Calculated properties

Formula, Space group, Theory, Lowest zone-centre optic mode frequency (negative when imaginary) [1/cm]
AlScZr₄, "Cmmm, orthorhombic", DFT (PBEsol), 94.61